Calculated properties

Formula & Space group & Case & Method & Remark & Result \\
\hline
CsAu3Se2 & P-3m1, trigonal & - & HSE06@PBE & - & theoretical bandgap energy 2.59 eV \\
Ru3Mo & P4/mmm, tetragonal & on the lattice of W3Mo & DFT (r2SCAN) & doubtful & average band velocity magnitude at E_F 4.634 10⁵ m/s \\